Task: estimate the r2SCAN+rVV10 result for MgAg2P2S6 (space group C2/c).
Answer: vibrational contribution to the entropy at 50 K 47 J/(mol K), vibrational contribution to the entropy at 100 K 114 J/(mol K), vibrational contribution to the entropy at 200 K 233 J/(mol K), vibrational contribution to the entropy at 298 K 321 J/(mol K), vibrational contribution to the entropy at 600 K 498 J/(mol K) and vibrational contribution to the entropy at 1000 K 635 J/(mol K)

Task: estimate the r2SCAN+rVV10 result for C8H18BrLiN2O4 (space group Fdd2).
Answer: vibrational contribution to the entropy at 50 K 51 J/(mol K), vibrational contribution to the entropy at 100 K 133 J/(mol K), vibrational contribution to the entropy at 200 K 269 J/(mol K), vibrational contribution to the entropy at 298 K 377 J/(mol K), vibrational contribution to the entropy at 600 K 656 J/(mol K) and vibrational contribution to the entropy at 1000 K 949 J/(mol K)

Q: What does r2SCAN+U give for VCa2O3 (space group Immm)?
A: The vibrational contribution to the entropy at 50 K is 2.4 J/(mol K), the vibrational contribution to the entropy at 100 K is 18.6 J/(mol K), the vibrational contribution to the entropy at 200 K is 67.8 J/(mol K), the vibrational contribution to the entropy at 298 K is 112.8 J/(mol K), the vibrational contribution to the entropy at 600 K is 206.4 J/(mol K) and the vibrational contribution to the entropy at 1000 K is 280.2 J/(mol K).

Q: What does r2SCAN+rVV10 give for BaLaCuSe2S (space group Cmcm)?
A: The vibrational contribution to the entropy at 50 K is 34.8 J/(mol K), the vibrational contribution to the entropy at 100 K is 95.4 J/(mol K), the vibrational contribution to the entropy at 200 K is 182.4 J/(mol K), the vibrational contribution to the entropy at 298 K is 238.8 J/(mol K), the vibrational contribution to the entropy at 600 K is 341.4 J/(mol K) and the vibrational contribution to the entropy at 1000 K is 417.0 J/(mol K).

Task: estimate the DFT (r2SCAN) result for Sr3P14 (space group P2_1/c).
Answer: vibrational contribution to the entropy at 50 K 68 J/(mol K), vibrational contribution to the entropy at 100 K 175 J/(mol K), vibrational contribution to the entropy at 200 K 355 J/(mol K), vibrational contribution to the entropy at 298 K 493 J/(mol K), vibrational contribution to the entropy at 600 K 767 J/(mol K) and vibrational contribution to the entropy at 1000 K 978 J/(mol K)

Q: What does DFT (r2SCAN) give for VBaF7 (space group P2_1/m)?
A: The vibrational contribution to the entropy at 50 K is 29.7 J/(mol K), the vibrational contribution to the entropy at 100 K is 78.3 J/(mol K), the vibrational contribution to the entropy at 200 K is 162.9 J/(mol K), the vibrational contribution to the entropy at 298 K is 230.4 J/(mol K), the vibrational contribution to the entropy at 600 K is 369.9 J/(mol K) and the vibrational contribution to the entropy at 1000 K is 480.6 J/(mol K).

In experiments on TlClO3 (phase not stated), the standard entropy is 169 J/(mol K) (298 K).
Task: estimate the DFT (r2SCAN) result for TlClO3 (space group R3m).
Answer: vibrational contribution to the entropy at 50 K 37.0 J/(mol K), vibrational contribution to the entropy at 100 K 77.0 J/(mol K), vibrational contribution to the entropy at 200 K 128.0 J/(mol K), vibrational contribution to the entropy at 298 K 163.0 J/(mol K), vibrational contribution to the entropy at 600 K 236.5 J/(mol K) and vibrational contribution to the entropy at 1000 K 296.0 J/(mol K)

Task: estimate the DFT (r2SCAN) result for Mo3Pd2N (space group P4132).
Answer: vibrational contribution to the entropy at 50 K 9.6 J/(mol K), vibrational contribution to the entropy at 100 K 45.0 J/(mol K), vibrational contribution to the entropy at 200 K 112.8 J/(mol K), vibrational contribution to the entropy at 298 K 163.2 J/(mol K), vibrational contribution to the entropy at 600 K 261.0 J/(mol K) and vibrational contribution to the entropy at 1000 K 336.0 J/(mol K)

Q: What does DFT (r2SCAN) give for norsethite barium magnesium carbonate (BaMg(CO3)2) (space group R-3c)?
A: The vibrational contribution to the entropy at 50 K is 21 J/(mol K), the vibrational contribution to the entropy at 100 K is 63 J/(mol K), the vibrational contribution to the entropy at 200 K is 136 J/(mol K), the vibrational contribution to the entropy at 298 K is 194 J/(mol K), the vibrational contribution to the entropy at 600 K is 322 J/(mol K) and the vibrational contribution to the entropy at 1000 K is 434 J/(mol K).

Q: What does r2SCAN+rVV10 give for Ca3Ba3As4P2 (space group P-62m)?
A: The vibrational contribution to the entropy at 50 K is 60 J/(mol K), the vibrational contribution to the entropy at 100 K is 175 J/(mol K), the vibrational contribution to the entropy at 200 K is 346 J/(mol K), the vibrational contribution to the entropy at 298 K is 457 J/(mol K), the vibrational contribution to the entropy at 600 K is 661 J/(mol K) and the vibrational contribution to the entropy at 1000 K is 814 J/(mol K).

Task: estimate the DFT (r2SCAN) result for GdNa2Cl5 (space group Pnma).
Answer: vibrational contribution to the entropy at 50 K 46.4 J/(mol K), vibrational contribution to the entropy at 100 K 124.0 J/(mol K), vibrational contribution to the entropy at 200 K 239.2 J/(mol K), vibrational contribution to the entropy at 298 K 313.6 J/(mol K), vibrational contribution to the entropy at 600 K 450.4 J/(mol K) and vibrational contribution to the entropy at 1000 K 551.2 J/(mol K)

Task: estimate the DFT (r2SCAN) result for BiLaSr2O6 (space group R-3).
Answer: vibrational contribution to the entropy at 50 K 28 J/(mol K), vibrational contribution to the entropy at 100 K 86 J/(mol K), vibrational contribution to the entropy at 200 K 190 J/(mol K), vibrational contribution to the entropy at 298 K 269 J/(mol K), vibrational contribution to the entropy at 600 K 428 J/(mol K) and vibrational contribution to the entropy at 1000 K 552 J/(mol K)